Calculated properties

- orthorhombic TmNiGe (001) surface (space group Pnma, orthorhombic), Tm-terminated, with NiGe beneath: r²SCAN azimuthally averaged tensile surface stress 1.5 N/m
- tetragonal LuZrSb (101) surface (space group I4/mmm, tetragonal), terminated by half a plane of Zr, with Lu beneath: r²SCAN azimuthally averaged tensile surface stress 0.9 N/m